First-principles data

## TiZrHf$_2$O$_8$ (C222, no. 21)
r²SCAN results
unit cell volume: 322.5 Å³
number of formula units Z: 2

## NiCoRu$_2$Sr$_4$Si$_4$ (Aem2, no. 39)
GGA-PBEsol results
volume of the conventional unit cell (Z = 4): 1098 Å³

## Cd$_2$HgS$_3$ (Cc, no. 9)
r2SCAN+rVV10 results
volume of the unit cell (24 atoms): 605.3 Å³

## rock-salt LaS (Fm-3m)
r²SCAN results
unit cell volume: 204.2 Å³
number of formula units Z: 4

## Ne (Fm$\bar{3}$m, no. 225)
r2SCAN+rVV10 results
cell volume: 65.20 Å³
number of atoms in the cell: 4

## Pd(IO3)2 (Pbca)
r2SCAN+D4 results
conventional cell volume (36 atoms): 527.8 Å³

## PbBiP$_{12}$ (P$\bar{1}$, no. 2)
GGA-PBEsol results
volume of the unit cell: 256.7 Å³
number of formula units Z: 1
volume per atom: 18.33 Å³

## Sb2SeS2 (Pnma)
r2SCAN+rVV10 results
cell volume V (20 atoms): 562.0 Å³